formula, space group, system, functional, remark, result
MgHgF6, R-3, -, r2SCAN, -, mean electron effective mass 8.90 electron masses
Pd3Ga2Al8, Cmmm, -, r2SCAN, "metallic, and in good metals electrons carry most of the heat", bulk over shear modulus 2.56; longitudinal sound speed 5.55 km/s; transverse sound speed 2.81 km/s; mean sound speed 3.15 km/s; Debye temperature 367 K; minimum lattice thermal conductivity 0.95 W/(m K)
orthorhombic zinc silicon nitride, Pna2_1, "substitutional Te impurity at the Zn site, on 1 of 8 sublattice sites", B3PW91, -, calculated widest gap near the Fermi level 2.674 eV; calculated gap between filled and empty levels 2.674 eV
MgPt2Al, I4/mmm, -, HSE06, -, lowest optical phonon at the zone centre (negative if imaginary) 67.94 cm⁻¹
triclinic zinc tantalum oxide (ZnTaO3), P-1, free carriers (electrons), HSE06+SOC, -, highest power factor over relaxation time (300 K) 12 ×10¹⁰ W/(m K² s); highest power factor over relaxation time (600 K) 31 ×10¹⁰ W/(m K² s); highest power factor over relaxation time (900 K) 51 ×10¹⁰ W/(m K² s)
LaTmO3, Pnma, "(010) surface, ending in half a plane of LaO over O, from the bulk band edges", HSE06, 4f levels left out, surface ionization energy 4.7 eV
triclinic Ca4Mg6ZnIn3 intermetallic, P1, -, PET-MAD-S 1.6 (machine-learned potential), -, formation energy -0.3 eV per atom
orthorhombic copper cadmium tin sulphide, Pmn2_1, "substitutional N impurity at the S site, Wyckoff position 4b at (0.26, 0.15, 0.36)", r²SCAN with HSE06 band edges, -, transition level above valence band (0/-1) 0.09 eV; transition level below conduction band (0/-1) 1.04 eV
rhombohedral cesium osmium bromide (CsOsBr6), R-3m, at p = 1 GPa, HSE06, -, largest spin moment on one atom 2.209 μB
Ba10LaEu, I4/mmm, -, HSE06, -, calculated band gap 0.0 eV
trigonal scandium tin nitride (Sc9Sn3N2), P-3m1, -, r2SCAN, -, density 4.88 g/cm³; energy above competing phases 17 meV/atom; cohesive energy 5.02 eV/atom; states at Fermi level 0.64 per eV per atom
RbTl2In2, I4/mmm, -, r²SCAN+rVV10, -, share of the equilibrium shape on {001} 1.4 %